When C4H9NO4Se (space group Pc) is calculated with HSE06+D3, the calculated smallest direct gap is 5.369 eV.

We ran r²SCAN+rVV10 with HSE06 band edges on a hexagonal CdSe(0001)B/GaSb(111)A junction and found that its valence offset (film less substrate) is -1.62 eV and its conduction offset (film less substrate) is -0.781 eV.

We ran r²SCAN on CeLiSn2 (space group Cmcm) and found that its net magnetic moment is 0.00 μB per atom.

When As3In4P (space group P-43m) is calculated with HSE06+SOC, the undoped Seebeck coefficient (600 K) is -369 μV/K and the undoped Seebeck coefficient (900 K) is -235 μV/K.